First-principles data

PET-OMat-S (machine-learned potential) run on Na2RhSbSe4 in P2/m, No. 10, 1/1 superlattice finished: bulk modulus = 41 GPa
HSE06 hybrid DFT run on D024 Pt3Ti in P6_3/mmc, No. 194, Ag substituting for Ti (site 1 of 2), 1 out of 8 (remark: doubtful: it includes the strain energy of another functional's geometry) finished: substitution energy = 4.63 eV
GGA-PBEsol run on KLaRbS2Te2Y in P2/m, No. 10 finished: mean electronic relative permittivity = 5.712, long-wavelength refractive index (mean over directions) = 2.390
HSEsol run on Ga5PbPdRu5 in C2, No. 5, dopants close together (remark: doubtful: it includes the strain energy of another functional's geometry) finished: interaction energy of the pair (negative for attraction) = -0.003 eV
r2SCAN+rVV10 run on Ba2GaS5Sb in Cmc2_1, No. 36, 121Sb Mössbauer spectrum finished: isomer shift against InSb (Sb) = -7.59 mm/s, quadrupole coupling (Sb) = 8.00 mm/s, field gradient Vzz (Sb) = -18.2 ×10²¹ V/m², field gradient's asymmetry (Sb) = 0.03
r2SCAN meta-GGA run on beta-molybdenum disilicide in P6_222, No. 180, uniaxial strain ∥ [11-20]: -1.5%, transverse dimensions constant finished: median energy of the optical transitions = 3.408 eV, energy relative to the unstrained cell = 4.399 meV/atom, uniaxial stress, positive in tension = -7.016 GPa
AMSET without the carriers' screening of phonons (r2SCAN's bands fitted to HSE06's, with spin-orbit coupling) run on Hg2GeTe4 in I-4, temperature: 600, bands: hse06, carriers: electrons, doping: 19 finished: Seebeck coefficient with 10¹⁹ electrons per cm³ at 600 K by AMSET = -176 μV/K, peak power factor with electrons at 600 K by AMSET = 13.7 μW/(cm K²), peak power factor with electrons at 600 K by AMSET along the best axis = 14.3 μW/(cm K²), ratio of the best axis's peak power factor with electrons at 600 K by AMSET to the worst axis's at that doping = 1.1, peak figure of merit with electrons at 600 K for an assumed lattice = 0.38
HSE06 hybrid DFT run on (PH2F2)(BF4) in P1 finished: calculated least direct gap = 8.70 eV
r2SCAN meta-GGA run on Eu2ZnP2 in Cmc21 finished: elastic constant (C11) = 121 GPa, elastic constant (C12) = 37.3 GPa, elastic constant (C13) = 33.2 GPa, elastic constant (C22) = 76.8 GPa, elastic constant (C23) = 43.9 GPa, elastic constant (C33) = 74.0 GPa
r2SCAN meta-GGA run on Ag2S3 in Fdd2, No. 43 finished: volume = 23.6 Å³/atom
HSE06 hybrid DFT run on Cr10Ni3O18 in P-3, No. 147 finished: calculated band gap = 3.97 eV
r2SCAN+rVV10 with HSE06 band edges run on hexagonal MoP(10-10)/orthorhombic CaSc2O4(100), lattice match 4 (remark: this method failed a lab check: a barrier's change between two metals on one substrate) finished: electron barrier = 1.97 eV, hole barrier = 3.23 eV
r2SCAN meta-GGA run on Be6Cu7(10-11) surface in R-3m, No. 166 finished: surface energy = 2.07 J/m2
OFR2 run on Cd4ScZr3 in I4mm, No. 107 finished: volume = 21.4 Å³/atom
LDA (VWN) run on PtS3SnTe in P3m1, No. 156 finished: density of states within about 0.4 eV of the Fermi level = 0.372 states/eV per atom
r2SCAN meta-GGA run on Nb2PtSn in P4/mmm, No. 123 finished: colour CIELAB (L*) = 79, colour CIELAB (a*) = -1, colour CIELAB (b*) = 11, colour CIELAB (C*) = 11
HSE06+BSE run on AsCsO4Rb2 in I-42m, No. 121, cell parameters taken from CsK2AsO4 finished: binding energy of the lowest direct exciton = 0.986 eV, refractive index at 589 nm with excitons = 1.754
HSE06 hybrid DFT run on MgP2 in I4_122, No. 98 finished: calculated band gap = 2.03 eV
HSE06 + SOC run on N6ScY5 in C2/m, No. 12 finished: undoped Seebeck coefficient (600 K) = -359 μV/K, undoped Seebeck coefficient (900 K) = -242 μV/K
r2SCAN+rVV10 run on Ba3OTe2 in Pnma, No. 62, evaluated at temperature T = 300 K finished: cubic forces at classical thermal displacements percent of harmonic = 19, four phonon percent of heat carrying phonons scattering = 7, tunnelling percent of conductivity = 11
r2SCAN meta-GGA run on lithium tetrahydroborate in Ama2, No. 40 finished: elastic constant (C44) = 22.2 GPa, elastic constant (C55) = 7.8 GPa, elastic constant (C66) = 10.6 GPa
DFT-LDA run on L12 Pd3Ti finished: density of states within about 0.4 eV of the Fermi level = 0.914 states/eV per atom
r2SCAN meta-GGA run on CsKRbSb in F-43m, No. 216 finished: shear modulus (Hill average) = 8.40 GPa, Young's modulus (Hill average) = 20.96 GPa, elastic constant C11 = 20.86 GPa, elastic constant C12 = 10.29 GPa, elastic constant C44 = 11.46 GPa
DFT-LDA run on C2MoN4Nb4W in Cm, No. 8 finished: volume = 10.4 Å³/atom
r2SCAN+rVV10 run on Ta2O5(110) (B-type pentoxide type) covered by Pd(111) (remark: this method failed a lab check: a work of adhesion's change between two substrates) finished: work of separation = 1.23 J/m², work of adhesion (at most twice the metal's surface energy) = 1.23 J/m², contact angle = 110 degrees
r2SCAN meta-GGA run on Al4IrNiSc2(1 0 2) surface in Amm2, No. 38, top layer half a plane of Sc, then Sc and Al and, on the other side, top layer half a plane of Sc, then Al finished: mean surface energy = 1.80 J/m², mean tensile surface stress averaged over directions = 0.7 N/m
r2SCAN meta-GGA run on FGeLaRu in P4/nmm, No. 129 finished: quadrupole coupling size (Ru) = 88.9 MHz, highest NQR line (Ru) = 26.7 MHz, field gradient Vzz (Ge) = 1.21 ×10²¹ V/m², field gradient's asymmetry (Ge) = 0.00, quadrupole coupling size (Ge) = 5.75 MHz, highest NQR line (Ge) = 0.958 MHz
r2SCAN+rVV10 run on Ni5SnTe2 in I4/mmm finished: states at Fermi level with spin-orbit coupling = 0.48 per eV per atom
r2SCAN+rVV10 run on C28H12F2I2N4S12 in P-1, No. 2 finished: spin polarisation of current = -10 %
r2SCAN and HSE06 run on F6IrMg in R-3, No. 148 finished: strongest infrared line = 570 cm-1, strongest infrared line's intensity = 975 km/mol, total infrared intensity = 2299 km/mol, highest polar longitudinal frequency = 679 cm-1
r2SCAN-L run on Al3Ru2 in I4/mmm, No. 139, uniaxial strain ∥ [100]: +1.5%, transverse dimensions constant (remark: doubtful: the average over energy may be far from the value at the Fermi level itself, and can even change the other way) finished: density of states within about 0.2 eV of the Fermi level = 0.251 states/eV per atom
r2SCAN+rVV10 run on C11H8N2S in P2_1, No. 4 finished: electrons per atom (filled shells, C 2p) = 2.8, band centre from the valence band top (filled shells, C 2p) = -4.99 eV, electrons per atom (filled shells, H 1s) = 0.7, band centre from the valence band top (filled shells, H 1s) = -6.33 eV, electrons per atom (filled shells, N 2p) = 3.2, band centre from the valence band top (filled shells, N 2p) = -5.23 eV